1. cubic Sr₂HgOsO₆ (Fm3̄m, No. 225): SCAN (remark: another spin order may be lower) net moment per formula unit 2.0 μB
2. LaCoNiP2 (I-4m2): hybrid DFT (HSE06) magnetic moment 2.21 μB per formula unit
3. cubic Ti₇VN₈ (Fm3̄m, No. 225): DFT-PBEsol net moment per formula unit 0.00 μB
4. orthorhombic dicesium disulfide (Immm, No. 71): r2SCAN+rVV10 net moment 0.00 μB/formula unit
5. rhombohedral VCo₂Ni (R3̄m, No. 166): DFT (r2SCAN) (remark: doubtful) net moment 1.11 μB/formula unit
6. TiBr3 (R-3): HSE06+D3(BJ) (remark: other calculations of this phase find no net moment) total magnetic moment 1.0 μB per formula unit
7. orthorhombic VMnIrNi (Pmmm, No. 47): WC (remark: doubtful) magnetic moment 1.74 μB per formula unit
8. cubic GdCu₃Mn₄O₁₂ (Im3̄, No. 204): r2SCAN+U total magnetic moment 3.0 μB per formula unit
9. orthorhombic MnRhPdCu (Pma2, No. 28): DFT (r2SCAN) net moment per formula unit 0.00 μB
10. Tl2PbMnCl8 (P2/m): r2SCAN+U+rVV10 total magnetic moment 0.00 μB/formula unit
11. V3Sb2Se3 (P-62m): DFT-PBEsol (remark: another spin order may be lower) net moment 3.66 μB/formula unit
12. monoclinic K₂Na₂Sr₂Hg₂BiSbAs₂ (Pm, No. 6): DFT (r2SCAN) magnetic moment 0.00 μB/formula unit